DFT results

According to r2SCAN with HSE06 band edges, HfSiO₄ covered by crystalline Ir₃Ag, with 2 interfacial O atoms per nm² (remark: a learned potential made the glass; doubtful) has a hole injection barrier of 3.161 eV.
At the r2SCAN with HSE06 band edges level, SiO₂ covered by Ru₃Zn (remark: a learned potential made the glass; doubtful) shows a hole injection barrier of 5.118 eV.
According to r2SCAN with HSE06 band edges, NiZr on amorphous HfSiO4 (remark: a learned potential made the glass; doubtful) has a hole injection barrier of 4.846 eV.
According to r2SCAN with HSE06 band edges, SiO₂ covered by Pt (remark: a learned potential made the glass; doubtful) has a hole injection barrier of 4.119 eV.
At the r2SCAN+rVV10 with HSE06 band edges level, monolayer PbI2 on Sn(100) (remark: this method failed a lab check: a barrier's change between two contacts, against spectra) shows a hole injection barrier of 2.65 eV.
At the r2SCAN with hybrid band edges level, 4H-SiC with a Hf₀.₆Ca₀.₄O₁.₃₇N₀.₁₅ overlayer (remark: a learned potential made the glass) shows a valence band offset of 4H-SiC with respect to Hf₀.₆Ca₀.₄O₁.₃₇N₀.₁₅ of 1.706 eV.
According to r2SCAN with hybrid band edges, GaN with a Nb₀.₆Ga₀.₄O₂.₁ overlayer (remark: a learned potential made the glass) has a valence band offset of GaN with respect to Nb₀.₆Ga₀.₄O₂.₁ of 1.55 eV.
According to r2SCAN with hybrid band edges, 4H-SiC with an Al₀.₆Be₀.₄O₁.₃ overlayer (remark: a learned potential made the glass) has a valence band offset of 4H-SiC with respect to Al₀.₆Be₀.₄O₁.₃ of 3.153 eV.
At the r2SCAN with HSE06 band edges level, HfO₂ covered by Zr₃Lu (remark: a learned potential made the glass; doubtful) shows a hole injection barrier of 4.534 eV.
According to r2SCAN+rVV10 with HSE06 band edges, Ti₃B₄(001) [Immm] deposited on Bi₁₂SiO₂₀(100) [I23] (remark: this method failed a lab check: a barrier's change between two metals on one substrate) has a hole injection barrier of 3.18 eV.
According to r2SCAN with HSE06 band edges, ZrO₂ covered by Nb₃Tl (remark: a learned potential made the glass; doubtful) has a hole injection barrier of 3.909 eV.
At the r2SCAN with HSE06 band edges level, crystalline Pt on amorphous HfO2 with 2 O/nm² between them (remark: a learned potential made the glass; doubtful) shows a hole injection barrier of 2.131 eV.